Calculated properties

ZnRhH6 in R-3, rhombohedral; PBEsol; unit cell volume (hexagonal axes, 24 atoms) 170.6 Å³